DFT results

Task: estimate the r2SCAN meta-GGA result for ScMg$_3$Pd$_4$ in P4/mmm.
Answer: calculated bandgap 0.00 eV

Q: What does HSE06 hybrid DFT give for a randomly mixed alloy of Pb$_{0.733}$Rh$_{0.267}$Se in Fm$\bar{3}$m (remark: The cell didn't keep the structure that is given, since its atoms moved up to 1.4 Å from their sites and it was strained by 7%, so its values are those of a distorted form)?
A: The calculated bandgap is 0.55 eV.

Q: What does HSE06 hybrid DFT give for VTeF$_2$ in P2/c?
A: The calculated bandgap is 0.00 eV.

Q: What does HSE06 hybrid DFT give for BaCaZr8(PO4)12 in P-1?
A: The calculated bandgap is 6.31 eV.